r2SCAN predicts that tetragonal B₂NiRuY [#119] has a calculated band gap Eg of 0.0 eV. HSE06 gives monoclinic ordered TlW₁.₅Mo₀.₅O₆ [#12] a calculated band gap Eg of 0.9 eV. TASK predicts that YAP (yttrium orthoaluminate) has a calculated band gap Eg of 7.1 eV. evGW0@r2SCAN gives tetragonal IrO₄Ta [#109] a calculated band gap Eg of 2.3 eV. HSE06 gives Li3Mn2(HP2O7)(P2O7) [P1] a calculated band gap Eg of 5.4 eV. r2SCAN+rVV10 predicts that rhombohedral Au₃Pt₃Te₈ [#166] has a calculated band gap Eg of 0.0 eV. HSE06 gives CeCmO4 [P4/mmm] a calculated band gap Eg of 1.4 eV. HSE12s gives trigonal Cu₂MgSrZn₂ [#164] a calculated band gap Eg of 0.0 eV. B1WC predicts that orthorhombic Al₂InN₆Sc₃ [#38] (ε_[010] = +2.4%, uniaxial) has a calculated band gap Eg of 1.8 eV. HSE06 gives monoclinic C₁₃H₁₁N [#4] a calculated band gap Eg of 3.9 eV. HSE06+D3(BJ) predicts that In2Ga2Se5Te [Cm] has a calculated band gap Eg of 0.9 eV. r2SCAN+rVV10 gives monoclinic HfLaO₆Sb [#14] a calculated band gap Eg of 3.4 eV. HSE06 gives orthorhombic CdF₆GaRb [#74] a calculated band gap Eg of 6.3 eV. r2SCAN gives VTaCN [P31m] a calculated band gap Eg of 0.0 eV. r2SCAN predicts that monoclinic Cu₂Ni₅Pt₂ [#12] has a calculated band gap Eg of 0.0 eV. HSE06 gives monoclinic Sb₂Sr [#11] a calculated band gap Eg of 0.0 eV.